Calculated properties

We ran r2SCAN+rVV10 on lithium niobium telluride (LiNb2Te4) (P3m1, #156) and found that its unit cell volume is 182.8 Å³, its number of atoms in the cell is 7 and its volume per atom is 26.12 Å³.